Sc3HfTi2N6 (C2/m) was studied in r²SCAN, where its unit cell volume (Z = 2) equals 257.3 Å³.

Within PET-MAD-S 1.6 (machine-learned potential), YCdRbF6 (No. 149) is found to have a unit cell volume of 181.3 Å³ and a number of atoms in the cell of 9.

Within MACE-MPA-0 (machine-learned potential), Bi6Cd8NaCs (No. 47) is found to have a volume of the unit cell of 528.5 Å³ and a number of formula units Z of 1.

Mo2WNbGe8 (No. 47) was studied in AM05, where its cell volume V equals 182.4 Å³ and its number of formula units Z equals 1.

Within r²SCAN, HfRhSi (Pnma) is found to have a unit-cell volume (Z = 4) of 187.5 Å³.

Within r2SCAN+rVV10, Mo2Se (No. 164) is found to have a conventional cell volume (Z = 3) of 148.2 Å³.

Within r2SCAN+rVV10, TlNd4Te3 (I4/mmm) is found to have a unit-cell volume of 509.6 Å³, a number of formula units Z of 2 and a volume per atom of 31.85 Å³.

aluminum carbide (Al4C3) (No. 164) was studied in r²SCAN, where its cell volume (Z = 1) equals 80.08 Å³.

Within r²SCAN, ZrAl4C4 (No. 164) is found to have a volume of the unit cell of 212.5 Å³, a number of formula units Z of 2 and a volume per atom of 11.80 Å³.

Within GGA-PBEsol, LaLuCu2O2Se2 (P4mm) is found to have a conventional cell volume (Z = 1) of 131.3 Å³ and a volume per atom of 16.41 Å³.

Within PET-OMat-S (machine-learned potential), Cr3Ge2 (No. 187) is found to have a volume of the unit cell (5 atoms) of 70.78 Å³ and a volume per atom of 14.16 Å³.

Sn3ZnO4 (P-1) was studied in r²SCAN, where its volume of the conventional unit cell (Z = 2) equals 283.4 Å³.

Within rigid-ion Morse (force field), ordered Ge0.25Si0.75O2 (No. 5) is found to have a unit cell volume (24 atoms) of 347.8 Å³.

CaSnCd2O4 (P1) was studied in GGA-PBEsol, where its volume of the unit cell (Z = 2) equals 270.5 Å³.

scheelite-type barium tungstate was studied in r2SCANh, where its unit-cell volume (24 atoms) equals 402.5 Å³.

Within optB88-vdW, Mg4IrPtIn2 (P-6m2) is found to have a unit cell volume of 159.7 Å³ and a number of atoms in the cell of 8.

Co3V (No. 221) was studied in HSE, where its conventional cell volume (Z = 1) equals 41.35 Å³ and its volume per atom equals 10.34 Å³.

Ir7Co (No. 225) was studied in TM, where its volume of the conventional unit cell (32 atoms) equals 441.4 Å³.

Within PET-MAD-S 1.6+D3(BJ) (machine-learned potential), SrPbTi2O6 (I4mm) (remark: doubtful: it relaxed to a cell whose proportions differ from the given one's by over 8%) is found to have a volume of the unit cell (20 atoms) of 241.6 Å³.

Ba4Sb6O19 (No. 197) was studied in r²SCAN, where its unit cell volume (Z = 2) equals 872.9 Å³.

Within r²SCAN, GaInCdS4 (No. 40) is found to have a conventional cell volume (28 atoms) of 694.7 Å³.

Within r²SCAN, LaPdO2F (Pnma) is found to have a cell volume V of 289.4 Å³, a number of atoms in the cell of 20 and a volume per atom of 14.47 Å³.

Within SevenNet-0 (machine-learned potential), AlInPd2 (No. 225) is found to have a cell volume of 263.6 Å³ and a number of formula units Z of 4.

Within AM05, AlY2Si2 (No. 12) is found to have a volume of the unit cell of 197.6 Å³ and a number of atoms in the cell of 10.